Calculated properties

Task: estimate the r²SCAN result for matlockite-type SrIF.
Answer: volume of the unit cell 166.4 Å³, number of formula units Z 2 and volume per atom 27.74 Å³

Q: What does PBE+U give for EuHgO2 [P6322]?
A: The volume of the unit cell is 459.1 Å³ and the number of formula units Z is 6.

Q: What does r²SCAN+U give for Mg4NiO5 [R-3m, rhombohedral]?
A: The volume of the unit cell (hexagonal axes) is 556.2 Å³ and the number of formula units Z is 6.

Task: estimate the LDA result for Ge [C2/m, monoclinic].
Answer: volume of the unit cell (16 atoms) 363.9 Å³

Task: estimate the PET-MAD-S 1.6 (machine-learned potential) result for Li3WO3F3 [R3, rhombohedral].
Answer: volume of the unit cell (hexagonal axes, Z = 3) 306.8 Å³

Q: What does GGA-PBEsol give for SrCu2AsF8 [P-1]?
A: The volume of the unit cell is 166.1 Å³, the number of atoms in the cell is 12 and the volume per atom is 13.84 Å³.

Q: What does SevenNet-0 (machine-learned potential) give for LaTiO3 [P63/mmc]?
A: The volume of the unit cell (10 atoms) is 145.6 Å³.

Task: estimate the MACE-MPA-0 (machine-learned potential) result for Al2PAs [P-4m2, tetragonal].
Answer: volume of the unit cell 87.77 Å³ and number of formula units Z 1

Task: estimate the PET-OMat-S (machine-learned potential) result for Sr2MnSnO6 [I4/m].
Answer: volume of the unit cell (Z = 2) 252.4 Å³

Q: What does r²SCAN+rVV10 give for RuSn8 [P-62m, hexagonal]?
A: The volume of the unit cell is 225.8 Å³ and the number of formula units Z is 1.

Q: What does GGA-PBEsol give for Nb2MnPd [P4/mmm, tetragonal]?
A: The volume of the unit cell (Z = 1) is 59.93 Å³.

Q: What does r²SCAN+D4 give for HfSeS [P3m1, trigonal]?
A: The volume of the unit cell is 72.72 Å³, the number of atoms in the cell is 3 and the volume per atom is 24.24 Å³.